Calculations on Y2Ir in Pnma with r²SCAN yield a unit cell volume of 293.8 Å³ and a number of atoms in the cell of 12. With r2SCAN+rVV10, we obtain for Pd$_{3}$Nd$_{2}$Sb$_{4}$ in Pnma, #62 a unit cell volume (36 atoms) of 833.8 Å³. Calculations on VGeW in I4mm, #107 with SevenNet-l3i5 (machine-learned potential) yield a unit cell volume of 87.82 Å³ and a number of atoms in the cell of 6. With GGA-PBEsol, we obtain for GaIn$_{3}$Te$_{4}$ in I422, #97 a unit cell volume of 470.4 Å³, a number of formula units Z of 2 and a volume per atom of 29.40 Å³. With HSE, we obtain for Cr$_{2}$MnMo$_{3}$V$_{6}$ in Cmmm, #65 a unit cell volume of 311.2 Å³ and a number of atoms in the cell of 24. With GGA-PBEsol, we obtain for HfZrSi2O8 in I-4 a unit cell volume of 233.2 Å³ and a number of formula units Z of 2. With HSE, we obtain for AlGa$_{3}$P$_{3}$Sb in Amm2, #38 a unit cell volume of 358.4 Å³ and a number of atoms in the cell of 16. Calculations on La$_{4}$BrCl$_{5}$ in Cm, #8 with HSEsol yield a unit cell volume (20 atoms) of 622.0 Å³. With r²SCAN, we obtain for SnRu$_{2}$Np$_{2}$ in P4/mbm, #127 a unit cell volume of 205.8 Å³ and a number of atoms in the cell of 10. With GGA-PBE, we obtain for DyFe10Si2 in Immm a unit cell volume (Z = 2) of 327.3 Å³. With PET-OMat-S (machine-learned potential), we obtain for MgCa$_{2}$Ba in Fm$\bar{3}$m, #225 a unit cell volume of 617.0 Å³ and a number of atoms in the cell of 16. With HSE12s, we obtain for Hf$_{3}$MgN$_{4}$ in Pm$\bar{3}$m, #221 a unit cell volume (8 atoms) of 89.64 Å³. Calculations on KH$_{3}$Se$_{2}$O$_{6}$ in Pbcn, #60 with SCAN yield a unit cell volume (Z = 4) of 624.0 Å³. With rev-vdW-DF2, we obtain for CdAgCaSi$_{2}$ in I$\bar{4}$m2, #119 a unit cell volume (10 atoms) of 200.8 Å³. With GGA-PBE, we obtain for Cu$_{2}$Ag$_{2}$RbSe$_{2}$S in Cmcm, #63 a unit cell volume (32 atoms) of 782.4 Å³. Calculations on Rb3Fe2GaO6 in P2221 with r²SCAN yield a unit cell volume (Z = 4) of 797.8 Å³ and a volume per atom of 16.62 Å³. With r²SCAN, we obtain for Fe3RuOs4 in Amm2 a unit cell volume of 208.2 Å³ and a number of formula units Z of 2. With r²SCAN, we obtain for AlRu$_{2}$Sc$_{3}$ in P4/mmm, #123 a unit cell volume (Z = 1) of 104.4 Å³. Calculations on Cu$_{2}$BeGeS$_{4}$ in Fmm2, #42 with HSE yield a unit cell volume (Z = 4) of 553.6 Å³. Calculations on MgK$_{2}$C$_{2}$O$_{6}$ in R$\bar{3}$m, #166 with r²SCAN yield a unit cell volume (hexagonal axes, 33 atoms) of 394.3 Å³. With GGA-PBEsol, we obtain for rock-salt CrN in Fm$\bar{3}$m, #225 (remark: not the ground state) a unit cell volume of 66.62 Å³ and a number of formula units Z of 4. Calculations on Pt$_{3}$SSe$_{5}$ in P3m1, #156 with rev-vdW-DF2 yield a unit cell volume (9 atoms) of 180.4 Å³. Calculations on HgMg5Se4Te2 in P3m1 with r²SCAN yield a unit cell volume (12 atoms) of 349.1 Å³. Calculations on SnZr$_{2}$N in R$\bar{3}$m, #166 with r²SCAN yield a unit cell volume (hexagonal axes) of 209.6 Å³, a number of atoms in the cell of 12 and a volume per atom of 17.47 Å³. Calculations on BiSr$_{2}$I in R$\bar{3}$m, #166 with BLYP yield a unit cell volume (hexagonal axes) of 540.1 Å³, a number of atoms in the cell of 12 and a volume per atom of 45.01 Å³. With TPSS, we obtain for Al3PAs2 in Imm2 a unit cell volume of 268.1 Å³ and a number of atoms in the cell of 12. Calculations on Th3Ni3Bi4 in I-43d with GGA-PBE yield a unit cell volume (40 atoms) of 952.0 Å³. Calculations on NiAs-type MgSe with LDA yield a unit cell volume of 78.55 Å³, a number of atoms in the cell of 4 and a volume per atom of 19.64 Å³. With r²SCAN, we obtain for HfSnMoO6 in P42nm a unit cell volume (Z = 2) of 217.6 Å³. Calculations on Al$_{4}$GaCuSe$_{8}$ in P$\bar{4}$2m, #111 with r²SCAN yield a unit cell volume of 333.8 Å³ and a number of formula units Z of 1. With r²SCAN, we obtain for TiZrPbSrO$_{6}$ in Pmm2, #25 a unit cell volume of 135.0 Å³, a number of formula units Z of 1 and a volume per atom of 13.50 Å³. With PET-OMat-S (machine-learned potential), we obtain for SrBa$_{3}$Si$_{6}$ in Amm2, #38 a unit cell volume of 542.4 Å³, a number of formula units Z of 2 and a volume per atom of 27.12 Å³.